First-principles data

DD-RSH-CAM gives a lithium dopant on a strontium site in antiferrodistortive strontium titanium oxide (remark: By its imaginary polar vibration the perfect crystal would distort at 0 K, and these numbers are for the undistorted form) an E(1+/1−) - E_VBM of 1.15 eV and an E_CBM - E(1+/1−) of 3.17 eV.
DD-RSH-CAM predicts that a lithium dopant on a cadmium site in BeCdS2 [I-42d] has an E(1+/1−) - E_VBM of 0.82 eV and an E_CBM - E(1+/1−) of 3.25 eV.
DFT-r2SCAN predicts that substitutional beryllium complexed with a carbon self-interstitial in C (carbon) [Fd-3m] (remark: Be_C–C_i(0) has rearranged away from the named sites) has an E(0/2−) - E_VBM of 3.77 eV.
r2SCAN with HSE06 band edges predicts that K vacancy in K2Zr(BO3)2 [R-3m] (remark: further charges may be stable) has an E(0/1−) - E_VBM of 0.89 eV and an E_CBM - E(0/1−) of 4.41 eV.
r2SCAN with HSE06 band edges predicts that a cerium dopant on a cadmium site in Cd2OSe [I-42d] (remark: further charges may be stable) has an E(2+/1+) - E_VBM of 0.42 eV and an E_CBM - E(2+/1+) of 0.42 eV.
PBE0 predicts that a zirconium dopant on an aluminum site in 2H-aluminium nitride has an E(1+/0) - E_VBM of 4.97 eV and an E(0/1−) - E_VBM of 5.64 eV.
DD-RSH-CAM predicts that Li on Zn's site in Zn4P6ON12 [I-43m] has an E(0/1−) - E_VBM of 1.21 eV and an E_CBM - E(0/1−) of 4.48 eV.
DFT-HSE06 gives a nitrogen dopant on an oxygen site in perovskite yttrium orthoscandate (Wyckoff 8d, x = 0.19, y = 0.57, z = 0.69) (remark: further charges may be stable) an E(0/1−) - E_VBM of 2.10 eV and an E_CBM - E(0/1−) of 4.23 eV.
DFT-HSE06 gives the copper interstitial in monoclinic zirconium oxide (remark: further charges may be stable) an E(3+/2+) - E_VBM of 0.74 eV, an E_CBM - E(3+/2+) of 4.52 eV, an E(2+/1+) - E_VBM of 2.47 eV, an E_CBM - E(2+/1+) of 2.79 eV, an E(1+/1−) - E_VBM of 4.63 eV and an E_CBM - E(1+/1−) of 0.63 eV.
DFT-HSE06 gives a fluorine dopant on a sulfur site in Zn8Se7S [F-43m] an E(1+/1−) - E_VBM of 2.12 eV and an E_CBM - E(1+/1−) of 0.35 eV.
DFT-HSE06 gives a nitrogen monovacancy in Ba2Si5N8 [Pmn21] (on the 2a site, fractional coordinates 0, 0.8, 0.84) an E(2+/1+) - E_VBM of 0.49 eV, an E_CBM - E(2+/1+) of 3.64 eV, an E(1+/0) - E_VBM of 3.06 eV, an E_CBM - E(1+/0) of 1.07 eV, an E(0/1−) - E_VBM of 3.39 eV and an E_CBM - E(0/1−) of 0.74 eV.
DFT-HSE06 predicts that Si on Ga's site in GaAl3As4 [P-43m] has an E(1+/0) - E_VBM of 1.88 eV and an E_CBM - E(1+/0) of 0.02 eV.
r2SCAN with HSE06 band edges gives an oxygen self-interstitial in zircon-type scandium orthoarsenate [I41/amd] (remark: further charges may be stable) an E(3+/2+) - E_VBM of 0.20 eV, an E_CBM - E(3+/2+) of 5.80 eV, an E(2+/1+) - E_VBM of 1.34 eV, an E_CBM - E(2+/1+) of 4.66 eV, an E(1+/0) - E_VBM of 1.48 eV and an E_CBM - E(1+/0) of 4.52 eV.
DFT-r2SCAN gives an iodine dopant on an oxygen site in melt-quenched amorphous Ta–O (28.6 at.% Ta and 71.4 at.% O) (averaged over sites) (remark: the same calculation in HSE06 failed its lab check; a learned potential made the glass) an E(1+/0) - E_VBM of 3.52 eV, an E(0/1−) - E_VBM of 3.51 eV and an E(1+/1−) - E_VBM of 3.51 eV.
DD-RSH-CAM gives a silicon-on-magnesium antisite in Mg2SiO4 (dimagnesium silicate) [P-3m1] (3f site at (0.5, 0, 0.5)) (remark: further charges may be stable) an E(2+/0) - E_VBM of 7.10 eV and an E_CBM - E(2+/0) of 2.01 eV.
DD-RSH-CAM gives Hf on Ge's site in Ge4Se3S [P-1] (site 2i at 0.24 0.62 0.62) (remark: further charges may be stable) an E(2+/1+) - E_VBM of 0.78 eV and an E_CBM - E(2+/1+) of 0.67 eV.